Simulation summary

At the r2SCAN+rVV10 level, RuSeS (space group P213, no. 198) shows a unit cell volume of 193.8 Å³, a number of atoms in the cell of 12 and a volume per atom of 16.15 Å³. At the DFT (r2SCAN) level, UCo2P2 (uranium cobalt phosphide) (space group P4/nmm, no. 129) shows a unit cell volume (10 atoms) of 139.2 Å³. According to optB86b-vdW, galena (PbS) (space group Fm-3m) has a cell volume of 211.1 Å³ and a number of formula units Z of 4. At the DFT (PBEsol) level, Co4B3 (space group C2/c) shows a unit-cell volume of 226.3 Å³ and a number of atoms in the cell of 28.